rhombohedral Na₂BaPbBr₆ [No. 146] was studied in r²SCAN+rVV10, where its barycentre of the filled part of the Br 4p band referenced to the valence band edge Ev equals -1.29 eV.
Within r²SCAN+rVV10, monoclinic K₂Rh₂NpSe₆ [No. 12] is found to have a barycentre of the filled part of the Np 5f band referenced to the valence band edge Ev of -0.55 eV, a per-atom electron population of the occupied Se(4p) states of 4.5 and a barycentre of the filled part of the Se 4p band referenced to the valence band edge Ev of -2.70 eV.
orthorhombic GePSe [No. 52] was studied in r²SCAN+rVV10, where its barycentre of the filled part of the Se 4p band referenced to the valence band edge Ev equals -2.42 eV.
hexagonal La₂I₃Cl₃ [No. 174] was studied in r²SCAN+rVV10, where its barycentre of the filled part of the Cl 3p band referenced to the valence band edge Ev equals -2.51 eV.
Within r²SCAN+U, elpasolite Cs₂LiUCl₆ is found to have a barycentre of the filled part of the Cl 3p band referenced to the valence band edge Ev of -4.14 eV.